DFT results

Crystal  Symmetry  Functional  Calculated band gap [eV]
B2Br8KTl  R-3  HSE  5.6
Y2AgMg intermetallic  Fm-3m  r²SCAN  0.0
magnesium copper germanide (MgCu6Ge2)  P4/mmm  r²SCAN  0.0
bismuth scandium sulfide (BiScS3)  P21/m  HSE  1.9